* HgAl2Se4 (Fd-3m): DFT-PBE cell volume (56 atoms) 1331 Å³
* europium hexaboride (Pm-3m): revPBE+U cell volume 74.48 Å³, number of formula units Z 1
* Nb₃WMo₂ (Imma): DFT-r2SCAN unit cell volume 401.3 Å³, number of formula units Z 4, volume per atom 16.72 Å³
* HfNbSCl₇ (P-1): r2SCAN+rVV10 unit cell volume 520.2 Å³, number of formula units Z 2